First-principles data

Calculations on C6H20Br2N2O2 (P-1, triclinic) with r2SCAN+rVV10 yield a bulk/shear modulus ratio of 2.21, a longitudinal speed of sound of 3.80 km s⁻¹, a transverse sound velocity of 2.02 km s⁻¹, an average sound velocity of 2.26 km s⁻¹, a Debye temperature (ΘD) of 326 K and a κL,min of 1.0 W/m-K. Calculations on Pd5AuZn4 (P4/mmm, tetragonal) with DFT-r2SCAN (remark: metallic, and in good metals electrons carry most of the heat) yield a bulk/shear modulus ratio of 3.06, a longitudinal speed of sound of 4.51 km s⁻¹, a transverse sound velocity of 2.15 km s⁻¹, an average sound velocity of 2.42 km s⁻¹, a Debye temperature (ΘD) of 296 K and a κL,min of 0.83 W/m-K. With DFT-r2SCAN, we obtain for CaIrGe2 (Cmcm, orthorhombic) (remark: metallic, and in good metals electrons carry most of the heat) a bulk/shear modulus ratio of 2.02, a longitudinal speed of sound of 3.92 km s⁻¹, a transverse sound velocity of 2.14 km s⁻¹, an average sound velocity of 2.39 km s⁻¹, a Debye temperature (ΘD) of 266 K and a κL,min of 0.64 W/m-K. With DFT-r2SCAN, we obtain for CrMnCuAu (I-4m2, tetragonal) (remark: metallic, and in good metals electrons carry most of the heat) a bulk/shear modulus ratio of 2.07, a longitudinal speed of sound of 4.37 km s⁻¹, a transverse sound velocity of 2.37 km s⁻¹, an average sound velocity of 2.64 km s⁻¹, a Debye temperature (ΘD) of 322 K and a κL,min of 0.85 W/m-K. With DFT-r2SCAN, we obtain for Hf2Ru12P7 (P-6, hexagonal) (remark: metallic, and in good metals electrons carry most of the heat) a bulk/shear modulus ratio of 2.22, a longitudinal speed of sound of 6.38 km s⁻¹, a transverse sound velocity of 3.38 km s⁻¹, an average sound velocity of 3.78 km s⁻¹, a Debye temperature (ΘD) of 470 K and a κL,min of 1.3 W/m-K. With DFT-r2SCAN, we obtain for Sc7Sn3N2 (I4/mmm, tetragonal) (remark: metallic, and in good metals electrons carry most of the heat) a bulk/shear modulus ratio of 1.74, a longitudinal speed of sound of 5.85 km s⁻¹, a transverse sound velocity of 3.34 km s⁻¹, an average sound velocity of 3.71 km s⁻¹, a Debye temperature (ΘD) of 412 K and a κL,min of 0.97 W/m-K. Calculations on Ba2AlTe4 (P21/m, monoclinic) with r2SCAN+rVV10 (remark: metallic, and in good metals electrons carry most of the heat) yield a bulk/shear modulus ratio of 1.90, a longitudinal speed of sound of 3.09 km s⁻¹, a transverse sound velocity of 1.72 km s⁻¹, an average sound velocity of 1.91 km s⁻¹, a Debye temperature (ΘD) of 172 K and a κL,min of 0.33 W/m-K. With r2SCAN+rVV10, we obtain for CdS2O3·2H2O (P21/c, monoclinic) a bulk/shear modulus ratio of 2.50, a longitudinal speed of sound of 4.06 km s⁻¹, a transverse sound velocity of 2.08 km s⁻¹, an average sound velocity of 2.32 km s⁻¹, a Debye temperature (ΘD) of 308 K and a κL,min of 0.91 W/m-K.